orthorhombic CdZnHfMg (space group Pmmm) / DFT-r2SCAN / unit cell volume 76.05 Å³ / number of atoms in the cell 4 / volume per atom 19.01 Å³